{"compound": "Ca3 Cd1 F8", "space_group": "Pm-3m, #221", "method": "WC", "cell volume per atom [Å³/atom]": 13}